First-principles data

crystal; space group; case; method; remark; bulk modulus [GPa]; measured
PbHfS₃; Pnma, no. 62; -; r²SCAN; -; 32; -
TaOs₂Zn; Fm-3m, no. 225; -; PBE; -; 259; -
ZnTe; F-43m; at 1.5 GPa; PBEsol; -; 58; ZnTe (F-43m) at ambient pressure: bulk modulus = 50.9 GPa
TaRuNiAl; P4mm, no. 99; -; SevenNet-0 (machine-learned potential); doubtful: it relaxed to a cell whose proportions differ from the given one's by over 8%; 143; -
AgCuAl; P3m1, no. 156; -; PBEsol; -; 120; -
cubic LuH₂; -; -; PBEsol; -; 98; -
NbMoN2; Imm2; -; r²SCAN; -; 349; -
ordered Ta₀.₇₅Nb₀.₂₅C; P4/mmm, no. 123; -; PBEsol; -; 340; -